Computed values

SrIrSb (Pnma)
functional: DFT-r2SCAN
width of hyperbolic range: 0.00 eV
mean interband ε2 from 800 to 2500 nm: 30